DFT results

Calculations on TaC2 in P6/mmm with PET-MAD-S 1.6 (machine-learned potential) (remark: doubtful: it relaxed to a cell whose proportions differ from the given one's by over 8%) yield a conventional cell volume (Z = 1) of 25.60 Å³.

With PBEsol, we obtain for magnetite (Fe3O4) in No. 227 a conventional cell volume of 563.4 Å³, a number of formula units Z of 8 and a volume per atom of 10.06 Å³.

With PBE, we obtain for C49 TiSi2 in Cmcm a conventional cell volume of 172.0 Å³ and a number of formula units Z of 4.

Calculations on VNbO5 in No. 6 with PET-OMat-S+D3(BJ) (machine-learned potential) yield a conventional cell volume of 87.92 Å³ and a number of atoms in the cell of 7.

Calculations on PbSnTe2 in No. 160 with HSE06 yield a conventional cell volume (hexagonal axes, Z = 3) of 419.7 Å³.

With PET-OMAD-S (machine-learned potential), we obtain for AuAg4 in R-3m a conventional cell volume (hexagonal axes) of 249.9 Å³ and a number of formula units Z of 3.

With non-SCC DFTB (tight binding), we obtain for C in No. 148 a conventional cell volume (hexagonal axes) of 138.1 Å³ and a number of atoms in the cell of 24.

Calculations on Zr3TiS in Pm-3m with PBEsol yield a conventional cell volume (Z = 1) of 108.1 Å³.

Calculations on Ti3Pb in No. 63 with HSE06 yield a conventional cell volume of 290.6 Å³ and a number of formula units Z of 4.

Calculations on Rh2BeGe in Fm-3m with r²SCAN yield a conventional cell volume (Z = 4) of 195.4 Å³.

With SevenNet-0 (machine-learned potential), we obtain for V4MoW3 in Fmmm a conventional cell volume (32 atoms) of 475.3 Å³.

Calculations on Ni3Mo2N4 in No. 166 with r²SCAN yield a conventional cell volume (hexagonal axes) of 262.4 Å³, a number of atoms in the cell of 27 and a volume per atom of 9.720 Å³.

Calculations on Ga5Al3P3As5 in P3m1 with PET-OMAD-S (machine-learned potential) yield a conventional cell volume (16 atoms) of 348.9 Å³ and a volume per atom of 21.81 Å³.

Calculations on Sr2N2H in No. 15 with HSE06 yield a conventional cell volume (20 atoms) of 357.7 Å³ and a volume per atom of 17.89 Å³.

With r²SCAN, we obtain for Co3Pd5 in No. 65 a conventional cell volume (16 atoms) of 219.7 Å³.

With PBEsol, we obtain for Fr4K2I3Cl3 in No. 164 a conventional cell volume of 544.7 Å³ and a number of atoms in the cell of 12.